First-principles data

1. Ti₄IrZn (C2/m, no. 12): DFT (r2SCAN) mean Bader charge (Ir) -2.09 e, mean Bader charge (Zn) -0.96 e
2. PtGeTe (Pmn21): DFT (r2SCAN) mean Bader charge (Pt) -0.67 e, mean Bader charge (Ge) 0.59 e, mean Bader charge (Te) 0.08 e
3. RbFeHfS₃ (P1̄, no. 2): DFT (r2SCAN) mean Bader charge (Rb) 0.83 e, mean Bader charge (Fe) 0.68 e, mean Bader charge (Hf) 2.13 e, mean Bader charge (S) -1.21 e
4. Pd₂Te₃ (Cmcm, no. 63): r²SCAN+rVV10 mean Bader charge (Pd) -0.12 e, mean Bader charge (Te) 0.08 e
5. C16H22Ce2O14P4 (P-1): r²SCAN+rVV10 mean Bader charge (Ce) 2.29 e, mean Bader charge (H) 0.22 e, mean Bader charge (C) -0.19 e, mean Bader charge (P) 3.65 e, mean Bader charge (O) -1.49 e
6. SrFe₂(SeO₃)₄ (P2/m, no. 10): r²SCAN+U mean Bader charge (Sr) 1.72 e, mean Bader charge (Fe) 2.00 e, mean Bader charge (Se) 2.09 e, mean Bader charge (O) -1.17 e
7. ScHfPd₂ (Fm3̄m, no. 225): DFT (r2SCAN) mean Bader charge (Sc) 1.61 e, mean Bader charge (Hf) 1.60 e, mean Bader charge (Pd) -1.60 e
8. antimony selenide bromide (Pnma, no. 62): r²SCAN+rVV10 mean Bader charge (Sb) 1.14 e, mean Bader charge (Se) -0.59 e, mean Bader charge (Br) -0.55 e
9. Sc₂Mo₄Ni₃C₃ (C2/c, no. 15): DFT (r2SCAN) mean Bader charge (Sc) 1.64 e, mean Bader charge (Mo) 0.89 e, mean Bader charge (Ni) -0.71 e, mean Bader charge (C) -1.56 e
10. Mg₂Zn₂In (P4/mbm, no. 127): DFT (r2SCAN) mean Bader charge (Mg) 1.51 e, mean Bader charge (Zn) -1.16 e, mean Bader charge (In) -0.71 e
11. Pb2TeI2 (P-3m1): r²SCAN+rVV10 mean Bader charge (Pb) 0.89 e, mean Bader charge (Te) -0.81 e, mean Bader charge (I) -0.49 e
12. potassium hexahydroxyplumbate (R3̄, no. 148): DFT (r2SCAN) mean Bader charge (K) 0.87 e, mean Bader charge (Pb) 2.17 e, mean Bader charge (O) -1.24 e, mean Bader charge (H) 0.59 e
13. LaY₅Ag₄ (P4/mmm, no. 123): DFT (r2SCAN) mean Bader charge (La) -0.26 e, mean Bader charge (Y) 1.38 e, mean Bader charge (Ag) -1.66 e
14. Y₇RuBr₁₂ (R3̄, no. 148): r²SCAN+rVV10 mean Bader charge (Y) 1.77 e, mean Bader charge (Ru) -3.11 e, mean Bader charge (Br) -0.77 e
15. La2YZnTe5 (Cmc21): r²SCAN+rVV10 mean Bader charge (La) 1.66 e, mean Bader charge (Y) 1.78 e, mean Bader charge (Zn) 0.46 e, mean Bader charge (Te) -1.11 e